Calculated properties

Task: estimate the r²SCAN result for the (010) surface plane of Ca2 Ge1 Rh1 Sn1 (C2/m) (8.8 Å film).
Answer: average nearest-neighbor distance ⟨d$_{NN}$⟩ 2.696 Å, vertical distance between the film's topmost and bottommost nuclei 7.388 Å and separation of the closest pair of atoms 2.355 Å